r2SCAN meta-GGA run on TlPd₂S₃ (P3̄m1, #164) finished: cell volume = 260.3 Å³, number of formula units Z = 2, volume per atom = 21.69 Å³
PET-OMat-S (machine-learned potential) run on SnSi5C6 (P3m1) finished: cell volume (12 atoms) = 136.9 Å³, volume per atom = 11.41 Å³
r2SCAN meta-GGA run on LiScCuAl (F4̄3m, #216) finished: cell volume (16 atoms) = 240.4 Å³
DFT (PBE) run on SrAuSi₃ (I4mm, #107) finished: cell volume (10 atoms) = 197.5 Å³
HSE06 hybrid DFT run on MoBO3 (R-3c) finished: cell volume (hexagonal axes, 30 atoms) = 298.8 Å³
TM run on Ca₄Zn₂N₂BiSb (P4/mmm, #123) finished: cell volume = 201.4 Å³, number of formula units Z = 1
r2SCAN meta-GGA run on Li₄Zn₃O₅ (C2, #5) finished: cell volume (Z = 2) = 240.5 Å³, volume per atom = 10.02 Å³
r2SCAN meta-GGA run on Er3Pd2B14 (Cmmm) finished: cell volume = 396.0 Å³, number of atoms in the cell = 38
r2SCAN meta-GGA run on Hf₃TaMn₄ (P4/mmm, #123) (remark: doubtful) finished: cell volume (Z = 1) = 123.3 Å³
DFT (PBEsol) run on RuFeP₂ (P2₁/m, #11) finished: cell volume (8 atoms) = 96.44 Å³
r2SCAN meta-GGA run on SmBiO₄ (C2/c, #15) finished: cell volume = 332.4 Å³, number of atoms in the cell = 24
PET-OMat-S (machine-learned potential) run on ordered InSb₀.₆As₀.₄ (C2, #5) finished: cell volume (20 atoms) = 672.2 Å³, volume per atom = 33.61 Å³